crystal & symmetry & system & theory & net magnetization [μ_B/atom] \\
\hline
HgGe$_5$Si$_2$SbAs & C2, No. 5 & - & DFT-r2SCAN & 0.00 \\
YUO$_4$ & I4$_1$/amd, No. 141 & - & LDA+U & 0.17 \\
Ba3InSn2O9 & P-3m1 & - & DFT-r2SCAN & 0.07 \\
TiFeB$_3$ & Cmcm, No. 63 & - & DFT-r2SCAN & 0.00 \\
Sn$_4$SeS$_3$ & R3, No. 146 & - & r2SCAN+rVV10 & 0.00 \\
Y4Se3S & I4/mmm & - & DFT-r2SCAN & 0.00 \\
LaTaON2 & Pna21 & - & rev-vdW-DF2 & 0.00 \\
PbK$_{2}$RbF$_{8}$ & P2/m, monoclinic & - & DFT-r2SCAN & 0.00 \\
Zr$_3$Co$_4$As$_4$ & Pm, No. 6 & - & DFT-r2SCAN & 0.00 \\
Li2YAg2Te4 & P-3m1 & - & r2SCAN+D4 & 0.00 \\
BaMnNiAs$_2$ & I$\bar{4}$m2, No. 119 & magnetic ordering: UUD & DFT-HSE06 & 0.20 \\
Ca$_3$MgFe$_2$(CO$_3$)$_6$ & P$\bar{1}$, No. 2 & - & r2SCAN+U & 0.00 \\
Ni$_4$As$_3$SeS$_4$ & R3, No. 146 & - & DFT-r2SCAN & 0.08 \\
Y4Co3Cu & Pmm2 & - & DFT-r2SCAN & 0.00 \\
Y$_2$GeP & Cmcm, No. 63 & - & DFT-HSE06 & 0.00 \\
BiScO4 & C2/c & - & DFT-HSE06 & 0.00 \\